First-principles data

Nb5Mo (Cmmm) was studied in r²SCAN, where its 11 component of the elastic stiffness tensor in Voigt notation equals 211 GPa, its 12 component of the elastic stiffness tensor in Voigt notation equals 195 GPa, its 13 component of the elastic stiffness tensor in Voigt notation equals 156 GPa, its 22 component of the elastic stiffness tensor in Voigt notation equals 225 GPa, its 23 component of the elastic stiffness tensor in Voigt notation equals 138 GPa and its 33 component of the elastic stiffness tensor in Voigt notation equals 269 GPa.

Within SCAN, LiYF4 (I41/a) is found to have a second-order elastic constant C33 of 176 GPa, a second-order elastic constant C44 of 40.7 GPa and a second-order elastic constant C66 of 24.1 GPa. Measurements on it find a C33 of 156 GPa (single crystal), a C44 of 40.9 GPa (single crystal) and a C66 of 17.7 GPa (tetragonal, single crystal, 298 K).

amorphous Si62B30C8 at 2.505 g/cm³ was studied in r2SCAN+rVV10 (remark: a learned potential made the glass), where its pressure equals -0.9 GPa.

Y3Pt4 (R-3) was studied in r²SCAN (remark: metallic, and in good metals electrons carry most of the heat), where its B/G equals 3.67, its compressional wave velocity equals 3.71 km s⁻¹, its transverse speed of sound equals 1.66 km s⁻¹, its average sound velocity equals 1.87 km s⁻¹, its Debye temperature equals 203 K and its κL,min equals 0.52 W/(m·K).

Within r2SCAN+rVV10, trigonal silica(10-10) on top of MgB9N(0001) is found to have a d_min (film–substrate) of 1.43 Å.

GdAu3O6 (P-3m1) (gap: HSE06, wavelength: 589, thickness: 500) was studied in r2SCAN with independent particles and HSE06's gap, at 589 nm, where its refractive index at 589 nm (for photon energies below the direct gap) equals 2.44 and its Δn at 589 nm (for hν < direct Eg) equals 0.389.

aluminum tantalate (010) grown on tellurium trioxide (10-11) was studied in r2SCAN+rVV10 with HSE06 band edges, where its VBO (AlTaO4 − TeO3) equals 0.391 eV and its CBO (AlTaO4 − TeO3) equals 2.23 eV.

Within r2SCAN+rVV10, TiTa4S10 (R3m) is found to have a formation energy from the elements of -1.2 eV atom⁻¹.

Y3Au4As4 (Immm) was studied in HSE06, where its average volume per atom equals 21 Å³/atom.

NbMoSi2 (P3m1) was studied in GGA-PBEsol, where its formation energy from the elements equals -0.4 eV atom⁻¹.

MnS2 (C2/m) was studied in r2SCAN+rVV10 shifted to the HSE06 gap, where its n(0) equals 3.67, its ion-clamped dielectric constant equals 13.5, its refractive index n (λ = 589 nm) equals 3.90, its birefringence Δn at long wavelengths equals 0.992, its birefringence at a wavelength of 589 nm equals 0.623 and its direct absorption onset at α = 1 μm⁻¹ equals 1.17 eV. Experiment gives MnS2 (hauerite, Pa-3) a refractive index of 2.69 (at 671 nm). Experiment gives MnS2 (hauerite, pyrite type, Pa-3) an electronic permittivity of 6.139 (infrared spectrum).

Within r²SCAN, ZrFe4B2 (P42/mnm) is found to have a free-carrier plasma frequency of 3.75 eV, a Fermi-surface rms average of vF of 3.33 ×10⁵ m/s, a figure of merit ρ0λ of 12.8 ×10⁻¹⁶ Ω m², a min. plasma freq. of 3.61 eV, a max. plasma freq. of 4.00 eV and a resistivity × MFP along the best axis of 12.5 ×10⁻¹⁶ Ω m².

Within r²SCAN, 3C-BaCrO3 is found to have a crystal density of 6.58 g/cm³, an energy relative to competing phases of 117 meV/atom, a cohesive energy Ec of 5.39 eV atom⁻¹ and a N(EF) of 0.54 per eV per atom.

TlAgS (Pnma) was studied in r2SCAN with spin–orbit coupling (remark: The undoped crystal's own electrons and holes change the coefficient by 10 μV/K or more up to 10¹⁸ per cm³ at 600 K and up to 10¹⁹ at 900 K, and the second set's often at heavier doping and lower temperature too. Those values, of which some even have their sign reversed, hang on the gap, and on giving electrons and holes the same relaxation time. r2SCAN usually makes a gap too narrow. HSE06 gives these bands a gap of 0.98 eV), where its S (undoped, τ ∝ 1/DOS, 300 K) equals -691 μV K⁻¹, its S (undoped, τ ∝ 1/DOS, 600 K) equals -403 μV K⁻¹ and its S (undoped, τ ∝ 1/DOS, 900 K) equals -294 μV K⁻¹.

ordered Hg0.25Cd0.75S (Pmn21) (for T = 300 K) was studied in r2SCAN+rVV10, where its lattice thermal conductivity (κl) along [100] equals 1.8 W/(m·K), its κL,b equals 1.5 W/(m·K) and its κ_lat (c axis) equals 1.8 W/(m·K).

Within r2SCAN+rVV10 and r2SCAN, Cs2PbCl6 (Fm-3m) is found to have a Fröhlich polaron constant α of conduction electrons of 2.55, an electron polaron binding energy of 49 meV, a polaron effective mass m*p (electron) of 0.77 mₑ, a hole Fröhlich parameter αh of 5.67 and an effective longitudinal optical phonon frequency of 19 meV.

Y8Ge3BiTe4 (R-3m) was studied in r2SCAN+rVV10, where its abs. cross section per particle volume (small sphere in water, 400–700 nm) equals 14 μm²/μm³ and its abs. cross section per particle volume (small sphere in water, 700–1350 nm) equals 3.7 μm²/μm³.

MgCd2ZnSb4 (P21) (temperature: 600, bands: hse06, carriers: electrons, doping: 19) was studied in AMSET without the carriers' screening of phonons (r2SCAN's bands fitted to HSE06's, with spin-orbit coupling), where its AMSET-calculated electron mobility μe at 600 K equals 180 cm² V⁻¹ s⁻¹, its second-best-axis μn at 600 K computed with AMSET equals 184 cm² V⁻¹ s⁻¹, its fraction of electron scattering due to polar phonons in the pure crystal at 600 K equals 93 %, its 1/τ_POP (electrons, pure crystal, 600 K) equals 37.5 per ps, its μn from AMSET at 600 K and 10¹⁹ electrons/cm³ equals 153 cm² V⁻¹ s⁻¹ and its n-type electrical conductivity from AMSET at a carrier density of 10¹⁹ cm⁻³ and T = 600 K equals 245 S/cm.

Within LDA, a Ge dopant on a Ga site (site 2 of 4) in In4Ga4SeTe7 (Pm) (1 in every 8 substituted) (remark: doubtful: the moment doesn't fit the electron count, so bands are partly filled on this k-mesh) is found to have a total magnetic moment per cell of 0.618 Bohr magnetons and a largest local spin magnetic moment μ_spin of 0.103 Bohr magnetons.

Fm-3m Ir(111) on P63mc BeO(0001)A was studied in r2SCAN+rVV10, where its d_min (film–substrate) equals 2.43 Å and its interface dipole (ID) equals 2.06 eV.

RbPa2Se5 (Immm) was studied in HSE06, where its magnitude of the largest Pa magnetic moment within atomic spheres equals 0.52 Bohr magnetons.

Electron self-trapping in IrV3O9 (C2/c) was studied in r²SCAN (remark: no self-trapped carrier was found), where its polaron binding energy equals 0.00 eV.

Pb3UO6 (Pnma) was studied in r²SCAN, where its theoretical smallest direct gap equals 1.71 eV and its theoretical E_gap with SO coupling equals 1.50 eV.

Mo2RhAl (Pmmm) was studied in LDA, where its electronic density of states near the Fermi level (within about 0.2 eV) equals 0.577 states/eV per atom and its average band velocity magnitude at EF equals 4.194 10⁵ m/s.